DFT results

## BaTi2SnO6 (space group #107)
r²SCAN results
unit-cell volume (20 atoms): 275.4 Å³

## TiNb2Mo (space group F-43m)
rSCAN results
unit cell volume: 269.3 Å³
number of atoms in the cell: 16
volume per atom: 16.83 Å³

## Li3LaS2I2 (space group #166)
r2SCAN+rVV10 results
unit-cell volume (hexagonal axes): 589.2 Å³
number of formula units Z: 3

## antifluorite potassium selenide
rev-vdW-DF2 results
unit cell volume (12 atoms): 447.6 Å³

## ordered In0.125Ga0.5Al0.375Sb0.125As0.875 (space group #6)
GGA-PBEsol results
unit cell volume (16 atoms): 385.8 Å³

## Cu8Pt3IrTe7I8 (space group #8)
r²SCAN results
volume of the unit cell (54 atoms): 1541 Å³

## cubic perovskite strontium metasilicate
r²SCAN results
unit-cell volume (5 atoms): 48.95 Å³

## Co2Pt (space group #141)
r²SCAN results
unit-cell volume (Z = 8): 301.2 Å³